DFT results

Ba$_{2}$Cu$_{2}$Cd$_{2}$S$_{5}$ (C2/m, monoclinic), Cd antisite on the Ba site, growth conditions giving the lowest defect formation energy by r2SCAN with HSE06 band edges -> ΔH$_{f}$ (E$_{F}$ = E$_{VBM}$ + E$_{g}$/2) 1.17 eV
Pb$_{2}$Sn$_{2}$HgS$_{5}$ (Cm, monoclinic), ordered, space group Cm, 38% unlike pairs by hybrid DFT (HSE06) -> calculated energy gap 1.05 eV
CuInSnSe$_{4}$ (I$\bar{4}$, tetragonal), interstitial Ga atom by r2SCAN, against HSE06's band edges -> deepest defect energy level (above the VBM or below the CBM, whichever is closer) 0.60 eV
HfAsTe (Immm, orthorhombic) by hybrid DFT (HSE06) -> calculated band-gap energy (incl. SOC) 0.00 eV
NH$_{4}$BH$_{4}$ (Pma2, orthorhombic) by r2SCAN+rVV10 -> m$_{e}$* 0.56 m0
NbMoB2 (Amm2) by optB88-vdW -> ΔH$_{f}$ -0.62 eV atom⁻¹
Mg3Zn4O7 (C2/m), neutral Zn-on-Mg antisite (site 1 of 2), 28-atom cell by DD-RSH-CAM -> calculated widest gap in the density of states around E$_{F}$ 5.485 eV, calculated energy gap between occupied and unoccupied states 5.485 eV
Pd3Cu2B (Cmmm) by DFT (r2SCAN) -> CIELAB lightness L* 82, CIE 1976 a* coordinate 0.00, CIE b* 7, CIELAB chroma 7